Calculated properties

La4As3S in #65
functional: r2SCAN+rVV10
field gradient Vzz (S): 0.59 ×10²¹ V/m²
field gradient's asymmetry (S): 0.40
quadrupole coupling size (S): 0.997 MHz
highest NQR line (S): 0.512 MHz